Calculations on tetragonal Fe5Co4Ni intermetallic (P4/m, no. 83) with BLYP (remark: another spin order may be lower) yield a magnetic moment of 21.10 μB/formula unit.
Calculations on monoclinic Cu2PdF6 (copper palladium fluoride) (C2/c, no. 15) with r²SCAN yield a magnetic moment of 0.00 μB/formula unit.